Computed values

compound, space group, system, theory, remark, result
InSBr, Pmn21, -, MACE-MPA-0+D3(BJ) (machine-learned potential), without LO-TO splitting, ω_max(Γ) 319 cm-1
V4Ru4Rh5, I4/m, -, DFT (r2SCAN), -, density of states at the Fermi energy 0.81 per eV per atom
thallium uranate, I4/mmm, -, hybrid DFT (HSE06), -, computed energy gap 3.06 eV
diopside (calcium magnesium metasilicate), -, -, BEEF-vdW, -, computed energy gap 5.18 eV
Rb₃NiO₂, P4₂/mnm, -, DFT-PBEsol, -, magnetization M 0.17 μB per atom
ZrTa₂C₂, Immm, -, DFT (r2SCAN), -, mass density 11.36 g/cm3; formation energy with respect to competing phases 51 meV/atom; cohesive energy E_c 8.10 eV per atom; DOS at the Fermi level 0.29 per eV per atom
ScPtZn, Cmcm, Sn as a dilute alloying solute, DFT (r2SCAN), it replaces Sc, solution enthalpy at the solid solubility limit 0.23 eV; volume change of the host lattice 0.7 Å³ per solute atom
MAB phase Mo₂AlB₂, -, -, DFT (r2SCAN), -, Mo 4d orbital occupancy per atom 5.4; occupied Mo 4d band centre relative to E_F -3.06 eV; Al 3p orbital occupancy per atom 1.9; occupied Al 3p band centre relative to E_F -4.06 eV; B 2p orbital occupancy per atom 2.4; occupied B 2p band centre relative to E_F -5.34 eV
Ag₂CdO₄, I4₁/a, "interstitial O (Oᵢ), at the chemical potentials of the host's decomposition phases", r²SCAN with HSE06 band edges, -, formation energy with the Fermi level at midgap 1.88 eV
Ca₃Ag₂Ge₄, C2/m, -, MACE-MPA-0 (machine-learned potential), -, enthalpy of formation -0.48 eV per atom
KCo₂ScCl₈, C2/m, -, hybrid DFT (HSE06), -, largest absolute integrated magnetization in any Co atomic sphere 2.58 Bohr magnetons
Cs4H3F, I4/mmm, -, DFT-PBEsol, -, enthalpy of formation -0.81 eV per atom
amorphous HfO₂-GeO₂ (molar ratio 92:8), -, -, r²SCAN+rVV10, a learned potential made the glass; this method failed its lab check; its conductivities tend to be low, 600 K thermal conductivity by the Allen-Feldman (AF) method 0.980 W/m·K
LaZrZn₂Sb₂, P3̄m1, -, DFT-PBEsol, -, enthalpy of formation -0.45 eV per atom
AgH₄C₂N₃S₂, P2₁/c, -, revPBE0, -, computed energy gap 4.54 eV
TiCu₄Al₃, I4/mmm, -, DFT-PBEsol, -, density of states within about 0.2 eV of the Fermi energy 0.549 states/eV per atom
AgBiF₄, I4₁md, -, DFT (r2SCAN), -, energy above the convex hull 92 meV/atom; cohesive energy E_c 3.49 eV per atom; mass density 5.94 g/cm3; energy of formation including the spin-orbit interaction -1.946 eV per atom
Hf₂S₃Se, Pm, "free-standing 2D crystal, layer count 1", HSE06+D3, -, cleaving energy 0.24 J/m²
Ru3CuGa4, Pmmm, -, DFT (r2SCAN), -, ⟨V_Bader⟩(Ru) 16.6 Å³; ⟨V_Bader⟩(Cu) 12.4 Å³; ⟨V_Bader⟩(Ga) 11.4 Å³
ZnNiGaO₄, Imma, -, PBEsol+DMFT, -, largest paramagnetic-state d-shell local moment at long times 0.985 Bohr magnetons; maximum equal-time d-shell moment 1.415 Bohr magnetons
Y3PdPt2InSn2, Amm2, -, DFT (r2SCAN), -, bulk resistivity times mean free path along the axis where the product is largest 41.1 ×10⁻¹⁶ Ω m²
Zr₅Al, Cm, -, DFT (r2SCAN), -, ⟨V_Bader⟩(Zr) 21.8 Å³; ⟨V_Bader⟩(Al) 23.9 Å³
MgZrCoNi, F4̄3m, -, DFT (r2SCAN), -, enthalpy of formation -0.23 eV per atom
Ba(PF₆)F, P1̄, substitutional Na impurity at the Ba site (Na_Ba), r²SCAN with HSE06 band edges, further charges may be stable, (0/-) CTL above the VBM 2.90 eV; (0/-) CTL below the CBM 5.78 eV